At the r2SCAN+U level, monoclinic calcium titanium tungsten oxide (Ca2TiWO6) (P21/c, no. 14) shows a field gradient Vzz (Ca) of -1.95 ×10²¹ V/m², a field gradient's asymmetry (Ca) of 0.20, a quadrupole coupling size (Ca) of 1.93 MHz, a highest NQR line (Ca) of 0.411 MHz, a field gradient Vzz (Ti) of -3.08 ×10²¹ V/m² and a field gradient's asymmetry (Ti) of 0.46. At the MS2 level, cubic yttrium monoarsenide (Pm-3m, no. 221) (using the YSb cell parameters) (remark: doubtful) shows a mean Fermi velocity of 3.839 10⁵ m/s. At the r2SCAN level, orthorhombic aluminum molybdenum oxide (Al2MoO6) (Pbcn, no. 60) shows a density of 4.69 g/cm³ and a cohesive energy of 6.02 eV/atom. At the r2SCAN level, tetragonal BaCuSn3 intermetallic (I4mm, no. 107) shows a states at the Fermi level of 0.25 per eV per atom. At the HSE06+SOC level, conduction electrons in orthorhombic CuBSeS (I212121, no. 24) shows a Seebeck coefficient at 600 K (doping 1e+18 per cm³) of -553 μV/K, a Seebeck coefficient at 600 K (doping 1e+19 per cm³) of -358 μV/K, a Seebeck coefficient at 600 K (doping 1e+20 per cm³) of -178 μV/K and a Seebeck coefficient at 600 K (doping 1e+21 per cm³) of -57 μV/K. At the r2SCAN level, rhombohedral zinc aluminum chromium selenide (Zn2AlCr3Se8) (R-3m, no. 166) (temp. 300 K) shows a median free path (heat carriers) of 110 nm, a median speed (heat carriers) of 2.6 km/s and a median lifetime (heat carriers) of 34 ps. At the r2SCAN level, orthorhombic La2Pd4Zn3 intermetallic (Cmce, no. 64) shows a colour CIELAB (L*) of 76, a colour CIELAB (a*) of 2, a colour CIELAB (b*) of 3 and a colour CIELAB (C*) of 4. According to HSE06+SOC, conduction electrons in orthorhombic Ag5PTe2S4 (Amm2, no. 38) has a Seebeck coefficient at 600 K (doping 1e+18 per cm³) of -40 μV/K, a Seebeck coefficient at 600 K (doping 1e+19 per cm³) of -76 μV/K, a Seebeck coefficient at 600 K (doping 1e+20 per cm³) of -146 μV/K and a Seebeck coefficient at 600 K (doping 1e+21 per cm³) of -1 μV/K. According to r2SCAN, monoclinic Be2Si2AsP3 (C2, no. 5) has an electron Frohlich coupling of 0.116, an electron polaron binding of 7.3 meV, an electron polaron mass of 0.38 m_e, a hole Frohlich coupling of 0.136, a hole polaron binding of 8.6 meV and a hole polaron mass of 0.42 m_e. At the r2SCAN level, cubic manganese nickel ruthenium silicide (MnNiRuSi) (F-43m, no. 216) shows a states at the Fermi level of 0.31 per eV per atom. According to dielectric-dependent PBE0, amorphous Dy2Hf2O7/GaN (remark: a learned potential made the glass; 4f levels left out) has a computed insulator gap of 6.071 eV. At the r2SCAN+rVV10 level, the PtSn2 (111) (Fm-3m)/NbP (001) (I41md) interface shows a shortest distance across of 2.74 Å. At the r2SCAN level, triclinic Ba4As5P7 (P1, no. 1) (remark: doubtful) shows a hole mass (harmonic mean over directions) of 1.540 m_e. According to PBEsol, tetragonal copper scandium aluminum selenide (Cu2ScAlSe4) (I-42m, no. 121) (+0.5% equibiaxial strain in (001)) has a volume of 22.4 Å³ per atom. At the diffusion Monte Carlo on cohesion (with LDA's fixed nodes, against r2SCAN+rVV10) level, Na3Mg2SbS6 (C2/m) shows a correction by diffusion Monte Carlo to the cohesive energy of -0.12 eV per atom. According to PBEsol, orthorhombic LaYCu2In6 intermetallic (Amm2, no. 38) has a lowest optical phonon at the zone centre (negative if imaginary) of 19.20 cm⁻¹. According to r2SCAN, orthorhombic calcium aluminum germanide (Ca2Al3Ge) (Pmm2, no. 25) has an absorption of a small sphere in water (400 to 700 nm) of 13 μm²/μm³ and an absorption of a small sphere in water (700 to 1350 nm) of 7.5 μm²/μm³. According to HSE06+SOC, electrons in RbPt2S3 (R-3m) has a highest power factor over relaxation time (300 K) of 12 ×10¹⁰ W/(m K² s), a highest power factor over relaxation time (600 K) of 29 ×10¹⁰ W/(m K² s) and a highest power factor over relaxation time (900 K) of 42 ×10¹⁰ W/(m K² s). According to r2SCAN, orthorhombic Mn2Pd6Cu intermetallic (Fmmm, no. 69) has a plasma frequency of 5.64 eV, a rms Fermi velocity of 6.35 ×10⁵ m/s, a resistivity times mean free path of 10.9 ×10⁻¹⁶ Ω m², a lowest plasma frequency of 5.41 eV, a highest plasma frequency of 5.95 eV and a resistivity times mean free path along best axis of 9.66 ×10⁻¹⁶ Ω m². According to HSE06, the point defect Ce_Zr in melt-quenched amorphous Zr0.1818Al0.1818O0.6364 (average over sites) (remark: this method missed its lab check; a learned potential made the glass) has a vertical level above valence band (charge 0 to -1) of 4.25 eV, a vertical level below conduction band (charge 0 to -1) of 1.03 eV, a vertical level above valence band (charge -1 to 0) of 1.69 eV and a vertical level below conduction band (charge -1 to 0) of 3.58 eV. At the r2SCAN level, tetragonal HfTi4In3 intermetallic (P4/mmm, no. 123) shows a resistivity times mean free path along worst axis of 45.5 ×10⁻¹⁶ Ω m². According to r2SCAN, ScGaS3 (Cc) has a density of 2.97 g/cm³, an energy above competing phases of 78 meV/atom and a cohesive energy of 4.57 eV/atom. At the r2SCAN+rVV10 level, Cs2RbTlO3 (C2/m) shows a formation energy of -1.26 eV per atom. According to r2SCAN, orthorhombic IrCu5Zn6 intermetallic (Cmmm, no. 65) has an absorption of a small sphere in water (400 to 700 nm) of 21 μm²/μm³ and an absorption of a small sphere in water (700 to 1350 nm) of 2.7 μm²/μm³.